DFT results

Formula & Symmetry & Theory & Result \\
\hline
Nb6HfCl18 & R-3, no. 148 & r2SCAN+rVV10 & ab-plane effective electron mass 16 m0; me* along c 16 m0 \\
SnScF5 & C2/c, no. 15 & DFT-r2SCAN & electron effective mass me* at 3° from c 0.56 m0; electron effective mass along b 1.4 m0; electron effective mass m* along a direction tilted 3° from the reciprocal axis a* 2.8 m0 \\
Mn3O2F4 & P-1 & r2SCAN+U & me* at 24° from b 0.85 m0; effective electron mass at 23° to the [11−1] direction 1.4 m0; effective electron mass at 18° to the [1−11] direction 2.4 m0 \\
SnTbNaCl6 & P-31c, no. 163 & r2SCAN+rVV10 & ab-plane effective electron mass 1.6 m0; me* along c 0.90 m0 \\
W2ErLiO8 & P2/c, no. 13 & DFT-r2SCAN & electron effective mass along b 3.3 m0; me* at 10° from a 4.9 m0; electron effective mass along a direction 10° from the reciprocal axis c* 12 m0 \\
SrGeOS2 & P2_12_12_1, no. 19 & DFT-r2SCAN & electron effective mass along b 0.44 m0; me* along c 0.45 m0; effective electron mass in the a direction 0.55 m0 \\
NaSb3O4Br2 & Amm2 & DFT-r2SCAN & electron effective mass along b 0.43 m0; effective electron mass in the a direction 0.53 m0; me* along c 1.3 m0 \\
cesium auride oxide & P6_3/mmc, no. 194 & r2SCAN+rVV10 & ab-plane effective electron mass 0.39 m0; me* along c 1.6 m0 \\
CoZnGe2O6 & P2_1/c, no. 14 & r2SCAN+U & electron effective mass me* at 20° from c 0.32 m0; me* along [101] 0.35 m0; electron effective mass along b 0.35 m0 \\
Fe2Ba2NaN3 & C2/c, no. 15 & DFT-r2SCAN & effective electron mass at 21° to the [10−1] direction 1.1 m0; electron effective mass along b 3.1 m0; electron effective mass m* along a direction tilted 22° from the reciprocal axis a* 6.3 m0 \\
U3RhRb2O12 & R-3m, no. 166 & DFT-r2SCAN & ab-plane effective electron mass 28 m0; me* along c 18 m0 \\
IrBiBr6 & C2, no. 5 & r2SCAN+rVV10 & effective electron mass at 9° to the [101] direction 0.74 m0; electron effective mass along b 2.7 m0; effective electron mass at 7° to the [10−1] direction 3.5 m0 \\
bismuthyl nitrate & Aem2, no. 39 & r2SCAN+rVV10 & electron effective mass along b 0.62 m0; me* along c 0.93 m0; effective electron mass in the a direction 3.3 m0 \\
SnCa2Te3 & P-3m1, no. 164 & r2SCAN+rVV10 & ab-plane effective electron mass 0.38 m0; me* along c 0.63 m0 \\
ZnFeO5P & Cc, no. 9 & r2SCAN+U & electron effective mass along b 46 m0; me* along [101] 50 m0 \\
BiSbI6 & C2, no. 5 & r2SCAN+rVV10 & me* at 9° from a 0.60 m0; electron effective mass along b 0.82 m0; electron effective mass along a direction 9° from the reciprocal axis c* 1.0 m0 \\